{"formula": "Sc2ZrAg2Cd", "sg": "P4/mmm", "xc": "r2SCAN", "bulk modulus [GPa]": 89}